Computed values

[DFT (r2SCAN)] Ca3 In2 Y1 (Pmc2_1): EFG tensor eigenvalue Vzz for Y = -3.53 ×10²¹ V/m², EFG asymmetry parameter η at the Y site = 0.42
[r²SCAN+U shifted to the HSE06 gap] Fe4 Li8 O11 (P1): refractive index n for 589 nm light polarised at 21° to the c axis = 2.26, refractive index at 589 nm in a direction 16° from the a axis = 2.43, index of refraction at 589 nm along a principal axis tilted 38° from b = 2.57
[DFT (r2SCAN)] Ca2CuGa7 (P4mm): imaginary dielectric function ε2 (interband only) at 3 eV = 20, imaginary dielectric function ε2 (interband only) at 5 eV = 6.2
[DFT (r2SCAN)] Mg2MnWN4 (P21/m): maximum local moment m_max = 2.62 μB, spontaneous magnetization = 0.00 T, magnitude of the spin polarization at the Fermi level = 0.00 %, energy by which FM order is favored over the best competing order = -20.8 meV per magnetic atom
[r²SCAN+rVV10] As3 O1 Sr3 Ta1 (Pnma): EFG tensor eigenvalue Vzz for Ta = 10.8 ×10²¹ V/m², EFG asymmetry parameter η at the Ta site = 0.86, Ta quadrupolar coupling magnitude = 831 MHz, Ta NQR frequency ν_NQR (highest line) = 164 MHz, EFG tensor eigenvalue Vzz for O = 0.26 ×10²¹ V/m², EFG asymmetry parameter η at the O site = 0.56
[r²SCAN+rVV10 with HSE06 band edges] hexagonal MoS2(0001) with a cubic HfN(100) overlayer, lattice match 2 (remark: this method failed a lab check: a barrier's change between two metals on one substrate): n-type Schottky barrier = 0.488 eV, p-type Schottky barrier = 0.958 eV
[hybrid DFT (HSE06)] zircon-type HoVO4, holes: max. power factor/τ (T = 300 K) = 14 ×10¹⁰ W/(m K² s), max. power factor/τ (T = 600 K) = 41 ×10¹⁰ W/(m K² s), max. power factor/τ (T = 900 K) = 57 ×10¹⁰ W/(m K² s)
[r²SCAN+rVV10] Pm-3m RuAl(111) on P63/mmc Na3As(0001) (remark: this method failed a lab check: work of separation): ideal work of separation = 1.73 J/m²